Computed values

## orthorhombic InI [Cmcm]
DFT (r2SCAN) results
unit cell volume: 303.0 Å³
number of formula units Z: 4

## MnP-type NiSi
r2SCAN+rVV10 results
unit-cell volume: 94.48 Å³
number of formula units Z: 4

## RbBrF2 [P63/mmc]
hybrid DFT (HSE06) results
cell volume: 223.6 Å³
number of atoms in the cell: 8

## TiPtS2Se2 [P3m1]
DFT (LDA) results
conventional cell volume (Z = 1): 113.4 Å³
volume per atom: 18.91 Å³